Calculated properties

We ran r2SCAN on tetragonal ordered GaSb₀.₇₅As₀.₂₅ (I-42m) and found that its band gap's slope at 300 K (by thermal expansion) is -0.13 meV/K, its band gap's zero point shift (by thermal expansion) is -24 meV and its band gap's shift at 300 K (by thermal expansion) is -47 meV. When tetragonal V₄C (vanadium carbide) (I4₁/amd) is calculated with PET-OMat-S (machine-learned potential), the shear modulus (Hill average) is 80.14 GPa, the Young's modulus (Hill average) is 214.1 GPa, the elastic constant C11 is 388.3 GPa, the elastic constant C12 is 140.3 GPa, the elastic constant C13 is 130.9 GPa and the elastic constant C33 is 379.1 GPa. We ran HSE06 on rhombohedral NiFrAsO₄ (R-3) and found that its sizes of the largest moments within atomic spheres (Ni) is 1.73 μB. We ran r2SCAN+rVV10 on defect chalcopyrite CdGa2Te4 (I-4) (at 600 K) and found that its frequency below which heat is carried (50%) is 27 cm-1 and its frequency below which heat is carried (90%) is 57 cm-1. When Cs2CrF5 (P4/mmm) is calculated with PBEsol (remark: doubtful), the mean electron effective mass is 1.41 electron masses. When electrons as charge carriers in monoclinic In₄P₆N₁₂S (Cm) is calculated with r2SCAN with spin–orbit coupling (remark: The undoped crystal's own electrons and holes change the coefficient by 10 μV/K or more up to 10¹⁹ per cm³ at 900 K, and the second set's often at heavier doping and lower temperature too. Those values hang on the gap, and on giving electrons and holes the same relaxation time. r2SCAN usually makes a gap too narrow. HSE06 gives these bands a gap of 1.52 eV), the highest power factor over relaxation time (with a coefficient of at least 100 microvolt per K, 300 K) is 6.2 ×10¹⁰ W/(m K² s). We ran MACE-MPA-0 (machine-learned potential) on BaLaCu2Sn2 (P-3m1) and found that its formation energy is -0.52 eV per atom. When orthorhombic SnHf₂GeO₈ (Cmmm) is calculated with vdW-DF3-opt2, the volume is 11.8 Å³ per atom. We ran r2SCAN+rVV10 on AuSn (10-10) [P6₃/mmc] deposited on AuI (001) [P4₂/ncm] (remark: this method failed a lab check: work of separation) and found that its work of separation is 0.334 J/m². We ran DD-r2SCANH on C10H10F2CdN6O2 (P-1) and found that its theoretical band gap is 6.05 eV. We ran r2SCAN on rhombohedral Ca-La-Ni compound CaLa₂Ni₉ (R3m) (remark: metallic, and in good metals electrons carry most of the heat) and found that its bulk over shear modulus is 2.57, its longitudinal sound speed is 4.82 km/s, its transverse sound speed is 2.44 km/s, its mean sound speed is 2.73 km/s, its Debye temperature is 332 K and its minimum lattice thermal conductivity is 0.90 W/(m K). We ran r2SCAN+rVV10 on tetragonal Rb₂N₃I (P4/mbm) and found that its rms displacement along one axis at 298 K (Rb) is 0.150 Å, its rms displacement along one axis at 298 K (N) is 0.151 Å and its rms displacement along one axis at 298 K (I) is 0.146 Å. When the interface between ZrN and GaN (000-1) is calculated with r2SCAN with HSE06 band edges (remark: this method failed its lab check), the electron barrier is -0.25 eV and the hole barrier is 3.40 eV. When monoclinic KScCrBr₆ (potassium scandium chromium bromide) (C2/c) is calculated with r2SCAN+U+rVV10, the formation energy is -1.61 eV per atom. We ran r2SCAN with HSE06's shift on amorphous Hf₀.₇₆Zr₀.₁₇Y₀.₀₇O₀.₈₄N₀.₇₅ (remark: a learned potential made the glass) and found that its theoretical Tauc gap is 3.129 eV and its refractive index at 633 nm is 2.478. When rhombohedral Ba₄Mn₃ZrO₁₂ (barium manganese zirconium oxide) (R-3m) is calculated with r2SCAN+U, the hole mass (in the ab plane) is 2.5 m_e and the hole mass (along c) is 4.3 m_e. When monoclinic ScCl₂Br (C2/m) is calculated with r2SCAN+D3(BJ), the lattice constant a is 6.371 Å, the lattice constant b is 11.40 Å, the lattice constant c is 6.319 Å, the density is 2.980 g/cm³, the mean distance to the nearest neighbour is 2.529 Å and the β of the conventional cell is 108.0 °. We ran r2SCAN on orthorhombic Nb₄GeB₄ (Immm) and found that its net magnetic moment is 0.00 μB per atom. We ran r2SCAN on a thin (100)-oriented layer of Co-Pd-Ni compound Co₂Pd₂Ni₅ (thickness ≈ 10 Å, indices referred to the ordered cell, Pt substituted for the outermost Co) and found that its net magnetic moment is 0.77 μB per atom. We ran G0W0 from r2SCAN (with r2SCAN's spin-orbit coupling added) on monoclinic In₃AsS₃ (Cm) and found that its theoretical least direct gap by G0W0 with spin-orbit coupling is 1.57 eV and its theoretical excess of the least direct gap over the band gap by G0W0 with spin-orbit coupling is 0.06 eV. When the vacancy-Se pair (Va_{Si}–Se_{Si}) in c-silicon is calculated with r2SCAN (remark: at or just beyond a band edge in HSE06), the transition level above valence band (+2/+1) is -0.12 eV. We ran HSE06 on monoclinic K₂MoH₇ (potassium molybdenum hydride) (C2/c) and found that its sizes of the largest moments within atomic spheres (Mo) is 0.48 μB. When orthorhombic Tm₂FeC₄ (thulium iron carbide) (Ibam) is calculated with r2SCAN, the elastic constant (C44) is 59.4 GPa, the elastic constant (C55) is 79.3 GPa and the elastic constant (C66) is 46.9 GPa. We ran r2SCAN+rVV10 on the (In_Sb + Sb_In) defect complex in monoclinic InSbS (C2/m) (charge: 0) (remark: ends as another defect, in which an exchanged atom lies far from the site that it was given) and found that its energy to exchange two nearby atoms is 1.58 eV.